Computed values

With r2SCAN, we obtain for Ti4GeN3 [P63/mmc] a conventional cell volume of 177.4 Å³, a number of atoms in the cell of 16 and a volume per atom of 11.09 Å³. With r2SCAN, we obtain for cubic LaN2 [Fm-3m] a conventional cell volume (12 atoms) of 198.8 Å³. With r2SCAN, we obtain for rhombohedral AgAu3Ga4O8 [R-3m] a conventional cell volume (hexagonal axes, 48 atoms) of 576.8 Å³ and a volume per atom of 12.02 Å³. With PBEsol, we obtain for Ca2NiAu3Ga4 [P-4m2] a conventional cell volume of 189.2 Å³ and a number of atoms in the cell of 10.